## AlGaAs2 (P3m1, No. 156)
PET-MAD-S 1.6 (machine-learned potential) results
unit cell volume (4 atoms): 91.57 Å³

## tetragonal yttrium oxyfluoride (P4/nmm, No. 129)
r²SCAN+U results
unit cell volume (6 atoms): 80.10 Å³
volume per atom: 13.35 Å³

## Zr3PtSSe7 (P3m1, No. 156)
DFT (LDA) results
unit cell volume: 264.4 Å³
number of formula units Z: 1
volume per atom: 22.04 Å³

## Al4NPAs2 (Amm2, No. 38)
DFT-r2SCAN results
unit cell volume: 297.6 Å³
number of formula units Z: 2

## ScInGa2N4 (Pm)
PET-OMat-S (machine-learned potential) results
unit cell volume: 107.8 Å³
number of formula units Z: 1

## magnesium metagermanate (C2/m, No. 12)
rigid-ion Morse (force field) results
unit cell volume (20 atoms): 221.6 Å³

## MnVAs (P4/nmm, No. 129)
DFT-r2SCAN results
unit cell volume: 89.34 Å³
number of atoms in the cell: 6
volume per atom: 14.89 Å³

## CsCl-type IrAl
PET-OMAD-S (machine-learned potential) results
unit cell volume: 26.71 Å³
number of formula units Z: 1